Computed values

Task: estimate the mBEEF result for Ni2CuAl3 (P3m1).
Answer: volume per atom 12.7 Å³/atom

Q: What does HSE06+SOC give for mobile holes (h⁺) in Hg3BeSe4 (I-42m, tetragonal)?
A: The peak τ-scaled power factor σS²/τ at room temperature under the constraint abs(S) ≥ 100 μV K⁻¹ is 6.3 ×10¹⁰ W/(m K² s) and the peak τ-scaled power factor σS²/τ at 600 K under the constraint abs(S) ≥ 100 μV K⁻¹ is 25 ×10¹⁰ W/(m K² s).

Task: estimate the HSE result for Ti interstitial migration in BN (P63/mmc, hexagonal) (hexagonal, 2+ charge state, unpaired electrons: 2).
Answer: migration barrier in the (0 0 1) plane 0.95 eV

Task: estimate the r2SCAN with HSE06 band edges result for N substituting for Se (N_Se) in Cu3PSe4 (I-42m, tetragonal) (in the growth environment that most promotes this defect).
Answer: E_form at the VBM (q = 0) 2.23 eV and E_form at the VBM (q = -1) 2.26 eV

Q: What does r²SCAN give for La2Au3Ga5 (Ibam, orthorhombic)?
A: The real part ε_1 of the complex permittivity for 633 nm light is -1.4 and the imaginary part of the dielectric constant at a wavelength of 633 nm is 19.

Task: estimate the WC result for NbTiSi (I4/mmm) (remark: doubtful: it includes the strain energy of another functional's geometry).
Answer: E_form -0.65 eV/atom

Q: What does r²SCAN give for the (010) surface of ScHf3 (Cmcm)?
A: The workfunction is 3.56 eV.

Q: What does r²SCAN give for Y5Co2Bi (I4/mcm, tetragonal)?
A: The fractional change in magnetic moment per fractional change in volume is 1.55 and the modulus of hydrostatic compression is 55.7 GPa.

Task: estimate the r2SCAN+rVV10 with HSE06 band edges result for PbTi3O7(001) [P21/m] on a CaMoO4(112) [I41/a] substrate.
Answer: valence band step from CaMoO4 to PbTi3O7 1.90 eV and conduction band step from CaMoO4 to PbTi3O7 0.36 eV

Q: What does r2SCAN+rVV10 give for KGaAl2Br8 (R-3, rhombohedral)?
A: The effective hole mass parallel to the ab plane is 2.4 m₀ and the hole effective mass along c is 8.0 m₀.

Q: What does r2SCAN+SOC give for electrons as charge carriers in BaIn(BF4)F2 (P1, triclinic)?
A: The 900 K Seebeck coefficient when doped to 1e+18 carriers per cubic centimeter is -637 uV/K, the 900 K Seebeck coefficient when doped to 1e+19 carriers per cubic centimeter is -439 uV/K, the 900 K Seebeck coefficient when doped to 1e+20 carriers per cubic centimeter is -249 uV/K and the 900 K Seebeck coefficient when doped to 1e+21 carriers per cubic centimeter is -109 uV/K.

Task: estimate the r2SCAN+SOC result for mobile holes (h⁺) in RbLiBr2 (Cmcm, orthorhombic).
Answer: (PF/τ)_max (300 K) 20 ×10¹⁰ W/(m K² s), (PF/τ)_max (600 K) 30 ×10¹⁰ W/(m K² s) and (PF/τ)_max (900 K) 33 ×10¹⁰ W/(m K² s)